Calculated properties

| Formula | Space group | Case | Theory | Remark | Result |
|---|---|---|---|---|---|
| LaNd63 | Fm-3m | - | r²SCAN | - | E<sub>f</sub> 0.01 eV per atom |
| orthorhombic Zr<sub>5</sub>Ge<sub>2</sub>Si<sub>2</sub> | Cmce | - | r²SCAN | elastically unstable | single-crystal elastic constant C44 62.1 GPa; single-crystal elastic constant C55 67.9 GPa; single-crystal elastic constant C66 -46.9 GPa |
| Sr8Ga16S31 | P1 | - | r²SCAN | - | hole effective mass along [100] 3.1 mₑ; hole effective mass at 19° from the normal to the ac plane 34 mₑ |
| rhombohedral La<sub>4</sub>Ir<sub>2</sub>Se | R-3m | - | r2SCAN+rVV10 | - | lanthanum 5d density of states at the Fermi energy per eV per lanthanum atom 0.37; lanthanum 4f density of states at the Fermi energy per eV per lanthanum atom 0.034; iridium 5d density of states at the Fermi energy per eV per iridium atom 0.056; selenium 4p density of states at the Fermi energy per eV per selenium atom 0.023 |
| A15 trivanadium silicide | - | - | r²SCAN | - | average Bader volume per V atom 11.2 Å3; average Bader volume per Si atom 17.6 Å3 |
| Fe1 S5 U2 | C2/c, No. 15 | - | r²SCAN | - | magnitude of m<sub>s</sub>(Fe) with SOC 3.40 Bohr magnetons; magnitude of m<sub>s</sub>(U) with SOC 1.82 Bohr magnetons |
| monoclinic Co<sub>7</sub>Pt<sub>3</sub> | C2/m | (11-2) face | r²SCAN | - | r2SCAN E<sub>ad</sub>(CO) -1.628 eV |
| a-Lu<sub>2</sub>O<sub>3</sub> deposited on SiGe | - | - | dielectric-dependent PBE0 | a learned potential made the glass; this method failed its lab check | computed forbidden gap width of the dielectric 5.494 eV |
| orthorhombic Nb<sub>2</sub>FeRh<sub>5</sub> | Pbam | - | r²SCAN | - | DOS(E<sub>F</sub>) 0.41 per eV per atom |
| melt-quenched amorphous (HfO<sub>2</sub>)<sub>0.907</sub>(Ta<sub>2</sub>O<sub>5</sub>)<sub>0.093</sub> | - | - | r2SCAN+rVV10 | a learned potential made the glass; this method failed its lab check; its conductivities tend to be low | Allen–Feldman thermal conductivity κ<sub>AF</sub> at T = 600 K 0.967 W/mK |
| Ti2Co3Si2 | R3m | - | r²SCAN | - | bare Drude plasma energy 1.59 eV; energy of the lowest-lying plasmon 18.59 eV; fraction of incident sunlight absorbed by an opaque specimen 51 %; daylight transmission at 10 nm thickness 18 %; spectral width of the hyperbolic regime 0.00 eV; average imaginary part of the interband relative permittivity (800–2500 nm) 11 |
| BaSn2 | P63/mmc | - | vdW-DF3-opt2 | doubtful: it includes the strain energy of another functional's geometry | E<sub>f</sub> -0.61 eV per atom |